kyanite (Al₂O₅Si), Al-on-Si antisite defect, 2i site at (0.31, 0.29, 0.67)
functional: r²SCAN with HSE06 band edges
remark: further charges may be stable
spectral width of the emission at T = 300 K (e⁻ capture, initial q = 0): 0.85 eV

Ba3Hf2O7 (space group I4/mmm), Hf on Ba's site, site 4e at 0 0 0.19
functional: r²SCAN with HSE06 band edges
remark: further charges may be stable
PL band width W(300 K) for hole capture by the +1 state: 0.79 eV